First-principles data

- Ca₄InSb (P4/mmm), neutral V_{In}, 24 atoms per supercell: r2SCAN meta-GGA density of states within about 0.4 eV of the Fermi energy 0.481 states/eV per atom